## SnGeSi2O8 in Immm
DFT-r2SCAN results
lowest optical phonon frequency at Γ (imaginary shown as negative): 150.0 cm⁻¹
orientation-averaged linear thermal expansion coefficient α_L(300 K): 4.627 ppm/°C
average Grüneisen parameter at 300 K: 1.262
C_p at 300 K: 193.8 J/(mol K)
S_298.15: 143.4 J/(mol K)

## Cu2IrIn in P4/mmm
DFT-r2SCAN results
distance to the convex hull: 56 meV/atom
cohesive energy: 4.38 eV per atom
DOS at E_F: 0.28 per eV per atom
bare electronic specific heat coefficient γ: 2.64 mJ/(mol K²)
crystal density: 12.62 g/cm3
formation energy per atom including spin-orbit coupling: -0.044 eV per atom

## CrRu2 in P63/mmc, (10-10) surface, 3.6 Å film
PBEsol+DMFT results
Sommerfeld constant: 18.051 mJ/(mol K²)

## Yb4OCl6 in P63mc
DFT-r2SCAN results
phonon entropy at 50 K: 68 J/(mol K)
phonon entropy at 100 K: 170 J/(mol K)
phonon entropy at 200 K: 322 J/(mol K)
phonon entropy at 298 K: 422 J/(mol K)
phonon entropy at 600 K: 607 J/(mol K)
phonon entropy at 1000 K: 746 J/(mol K)

## PdNiCu2 in R-3m
PBEsol+DMFT results
Sommerfeld constant: 11.972 mJ/(mol K²)

## Nb5Pt3 in Cmmm
DFT-r2SCAN results
distance to the convex hull: 75 meV/atom
cohesive energy: 6.66 eV per atom
DOS at E_F: 0.70 per eV per atom
bare electronic specific heat coefficient γ: 13.12 mJ/(mol K²)
crystal density: 12.97 g/cm3
formation energy per atom including spin-orbit coupling: -0.504 eV per atom

## CaMg2Sb2 in P-3m1, at 8 GPa
DFT-PBEsol results
S_298.15: 159.90 J/(mol K)

## MgYPdAu in F-43m
DFT-r2SCAN results
lowest optical phonon frequency at Γ (imaginary shown as negative): 64.06 cm⁻¹
orientation-averaged linear thermal expansion coefficient α_L(300 K): 17.14 ppm/°C
average Grüneisen parameter at 300 K: 2.358
C_p at 300 K: 101.36 J/(mol K)
S_298.15: 177.32 J/(mol K)

## SrGaSbO in P63mc
DFT-r2SCAN results
phonon entropy at 50 K: 16.8 J/(mol K)
phonon entropy at 100 K: 48.0 J/(mol K)
phonon entropy at 200 K: 98.0 J/(mol K)
phonon entropy at 298 K: 132.4 J/(mol K)
phonon entropy at 600 K: 198.8 J/(mol K)
phonon entropy at 1000 K: 248.8 J/(mol K)

## La6Rh2N in P21/c
DFT-r2SCAN results
distance to the convex hull: 27 meV/atom
cohesive energy: 5.10 eV per atom
DOS at E_F: 0.88 per eV per atom
bare electronic specific heat coefficient γ: 18.81 mJ/(mol K²)
crystal density: 6.96 g/cm3

## SrPdH3 in Pm-3m
DFT-r2SCAN results
distance to the convex hull: 0.0 meV/atom
cohesive energy: 3.16 eV per atom
DOS at E_F: 0.13 per eV per atom
bare electronic specific heat coefficient γ: 1.50 mJ/(mol K²)
crystal density: 5.85 g/cm3

## Fe2RuCo5Ni2 in Cm
PBEsol+DMFT results
Sommerfeld constant: 121.3 mJ/(mol K²)